Simulation summary

According to r²SCAN+rVV10 with HSE06 band edges, InGaSb2(100) [zincblende (110)] on a Cu3NbSe4(110) substrate has a hole barrier from the film into the substrate of 0.991 eV and an electron barrier from the substrate into the film of -1.05 eV.
According to r²SCAN+rVV10 with HSE06 band edges, RbF(100) on a Sr3Ti2O7(001) substrate has a hole barrier from the film into the substrate of -3.74 eV and an electron barrier from the substrate into the film of 0.546 eV.
At the r²SCAN+rVV10 with HSE06 band edges level, AlInN2(100) [wurtzite (11-20)] on a Bi2MoO6(110) substrate shows a hole barrier from the film into the substrate of 0.72 eV and an electron barrier from the substrate into the film of 0.19 eV.
At the r²SCAN+rVV10 with HSE06 band edges level, RuSe2(100) on a MoO3(100) substrate shows a hole barrier from the film into the substrate of 2.00 eV and an electron barrier from the substrate into the film of 0.03 eV.
At the r²SCAN+rVV10 with HSE06 band edges level, P-4m2 Ga2AsP(100) [zincblende (110)] on R-3m AgScO2(01-12) shows a hole barrier from the film into the substrate of 1.97 eV and an electron barrier from the substrate into the film of 0.21 eV.
At the r²SCAN+rVV10 with HSE06 band edges level, Si3Ge(112) [diamond structure (110)] on a Ga2AsP(100) [zincblende (110)] substrate, fit 2 (remark: not checked against measurements) shows a hole barrier from the film into the substrate of 0.25 eV and an electron barrier from the substrate into the film of -0.69 eV.
At the r²SCAN+rVV10 with HSE06 band edges level, Bi2SiO5(100) on a Si(100) substrate shows a hole barrier from the film into the substrate of -1.65 eV and an electron barrier from the substrate into the film of 0.972 eV.
At the r²SCAN+rVV10 with HSE06 band edges level, Ba2ZnO3(001) on a CuScO2(11-20) substrate shows a hole barrier from the film into the substrate of -1.24 eV and an electron barrier from the substrate into the film of -0.424 eV.
According to r²SCAN+rVV10 with HSE06 band edges, Fm-3m HgF2(100) on I4/mmm Sr2TiO4(001) has a hole barrier from the film into the substrate of 0.271 eV and an electron barrier from the substrate into the film of -0.778 eV.
At the r²SCAN+rVV10 with HSE06 band edges level, R-3 CaSnO3(01-12) on P6322 CaTa4O11(10-12) shows a hole barrier from the film into the substrate of 0.337 eV and an electron barrier from the substrate into the film of 0.188 eV.
According to r²SCAN+rVV10 with HSE06 band edges, Ba2ZnN2(001) on a Sb2S3(100) substrate has a hole barrier from the film into the substrate of 1.14 eV and an electron barrier from the substrate into the film of 0.54 eV.
At the r²SCAN+rVV10 with HSE06 band edges level, Pnma BaBr2(100) on P63/mmc InSe(0001) shows a hole barrier from the film into the substrate of -2.00 eV and an electron barrier from the substrate into the film of 2.07 eV.